compound	symmetry	case	functional	remark	result
intermetallic Y6Rh5In	#71	-	DFT-r2SCAN	-	states at the Fermi level 0.55 per eV per atom
12R-CrNaCs2F6	-	-	r²SCAN+U	-	distance to the next valence band of its spin 0.00 eV; distance to the valence top of the other spin 2.24 eV
Ga3SiCN3	#6	-	DFT-r2SCAN	-	lattice thermal conductivity in its best direction at 300 K by the Boltzmann equation in r2SCAN 152.93 W/(m K)
Sn3Ir5Ru3Ta8Li3Ge5	#160	-	TASK	-	calculated band gap 1.24 eV
FeCd4OSe4	#82	point defect Vac_{Cd}^{×}, calculated in a cell of 30 atoms	DFT-r2SCAN	-	largest shift of a host atom 0.346 Å
kesterite-type SnZnCu2S4	-	point defect Sb_{Sn}, at the defect's most favorable μ limit	r²SCAN with HSE06 band edges	-	formation energy with Fermi level at valence band top (charge +1) 0.31 eV; formation energy with Fermi level at valence band top (charge 0) 0.98 eV; formation energy with Fermi level at valence band top (charge -1) 2.14 eV
PbUO8Se2	#26	point defect C_{O}, Wyckoff position 4c at (0.35, 0.35, 0.61), growth conditions giving the defect its lowest formation energy	r²SCAN with HSE06 band edges	further charges may be stable	formation energy with Fermi level in mid gap 4.71 eV
CaBeO2	P3121	-	DFT-r2SCAN	-	lattice thermal conductivity along a at 300 K by the Boltzmann equation in r2SCAN 8.75 W/(m K); lattice thermal conductivity along b at 300 K by the Boltzmann equation in r2SCAN 8.75 W/(m K); lattice thermal conductivity along c at 300 K by the Boltzmann equation in r2SCAN 10.59 W/(m K); free path beyond which half of the heat is carried at 300 K by the Boltzmann equation in r2SCAN 47.3 nm; mean lattice thermal conductivity with one isotope of each element at 300 K by the Boltzmann equation in r2SCAN 9.44 W/(m K); share of the heat-carrying phonons' scattering that is by four-phonon collisions at 300 K by the Boltzmann equation in r2SCAN 3.8 %
NaBa3O (sodium barium oxide)	#38	(001) surface	DFT-r2SCAN	-	surface energy 0.23 J/m2
intermetallic Y3IrIn5	#189	-	DFT-r2SCAN	-	energy of formation -0.70 eV/atom
ordered Sn0.125Ge0.875Te	#160	(11-20) surface, outermost layer half a plane of Ge4Te4, subsurface SnGe3Te4, from the bulk band edges	r²SCAN+rVV10	-	surface electron affinity 4.04 eV
(H3O)2ZrF6	C2/c	-	r²SCAN+rVV10	-	energy above hull 0.0 meV/atom; cohesive energy 4.36 eV/atom; density 2.99 g/cm³
orthorhombic ZnSiN2	-	-	DFT-r2SCAN	-	shear modulus 127 GPa; Young's modulus 318 GPa; Poisson ratio 0.25; density 4.91 g/cm³; hydrostatic bulk modulus 214 GPa; universal anisotropy index 0.15
intermetallic Mo2Co	#140	-	DFT-r2SCAN	-	interband ε2 (3 eV) 29; interband ε2 (5 eV) 12
Ag3Zn2F7 (silver zinc fluoride)	#139	-	DFT-r2SCAN	-	elastic constant (C11) 130 GPa; elastic constant (C12) 56.9 GPa; elastic constant (C13) 68.1 GPa; elastic constant (C33) 130 GPa; elastic constant (C44) 8.3 GPa; elastic constant (C66) 18.7 GPa
SrFeGe2 (strontium iron germanide)	#11	-	DFT-r2SCAN	-	log moment slope with log volume 0.89; hydrostatic bulk modulus 61.3 GPa
TiAgNaRb2Se4	#21	-	DFT-r2SCAN	-	mean electronic relative permittivity 4.150; long-wavelength refractive index (mean over directions) 2.037
RaGeF6	R-3	-	DFT-r2SCAN	-	hole mass (in the ab plane) 6.6 m_e; hole mass (along c) 15 m_e
ordered In0.75Ga0.25N	#8	point defect In_{i}	DFT-HSE06	further charges may be stable	transition level above valence band (+3/+2) 0.96 eV; transition level below conduction band (+3/+2) 0.06 eV; transition level above valence band (+2/+1) 0.99 eV; transition level below conduction band (+2/+1) 0.03 eV; transition level above valence band (+1/0) 1.02 eV; transition level below conduction band (+1/0) 0.00 eV
CoVO3 (cobalt vanadium oxide)	#2	absolute temperature 300 K	r²SCAN+U	-	frequency below which heat is carried in 100 nm grains (50%) 109 cm-1; frequency below which heat is carried in 100 nm grains (90%) 269 cm-1
K3La2USe6	C2/m	-	r²SCAN+rVV10	-	sizes of spin moments (with spin-orbit coupling, U) 2.54 μB
NiWO4	P2/c	-	r²SCAN+U	-	highest phonon frequency 904 cm-1; highest longitudinal phonon frequency at gamma 898 cm-1; mean phonon frequency 394 cm-1; Debye temperature of the mean phonon frequency 755 K; widest phonon gap 0 cm-1; zero point energy 73.2 meV/atom
O1-NiO2	#164	-	SevenNet-0+D3(BJ) (machine-learned potential)	-	lowest optical phonon at the zone centre (negative if imaginary) 361.2 cm⁻¹
Ca2LaCu2Ge2 (calcium lanthanum copper germanide)	#166	-	r²SCAN+rVV10	-	unscreened plasma energy of free electrons 2.84 eV; least unscreened plasma energy over polarisations 2.44 eV; lowest plasmon 12.18 eV; sunlight absorbed by an opaque piece 51 %; daylight through a 10 nm film 37 %; width of hyperbolic range 0.00 eV